{"compound": "bilayer with PtTeS on top of WSeTe", "method": "HSE06 with r2SCAN's spin-orbit shift", "remark": "unreliable, as it has next to no gap", "calculated lower sheet's gap [eV]": 1.493, "calculated upper sheet's gap [eV]": 1.230}
{"compound": "LaNiIrAs2", "space_group": "P4/nmm", "method": "r²SCAN", "colour CIELAB (L*)": 67, "colour CIELAB (a*)": 6, "colour CIELAB (b*)": -3, "colour CIELAB (C*)": 7}